| formula | space group | case | functional | remark | result |
|---|---|---|---|---|---|
| GdPPt (11-20) | P-6m2, hexagonal | 10.3-Å-thick slab | GGA-PBEsol | - | work function Φ 4.01 eV |
| TeV3 (110) | Pm-3n, cubic | - | r2SCAN meta-GGA | - | surface energy 1.73 J/m^2 |
| bismuth oxysulfide (Bi2O2S) | P-3m1, trigonal | +2% biaxial strain in (0001), no Poisson relaxation | PET-OMat-S (machine-learned potential) | - | energy relative to the unstrained structure 9.087 meV/atom; ⟨σ_∥⟩ (tension positive) 3.729 GPa |
| MnPb4Se2Te3 | I4mm, tetragonal | -2.4% (001) biaxial strain | r2SCAN meta-GGA | not the ground state | volume 29.7 Å³/atom |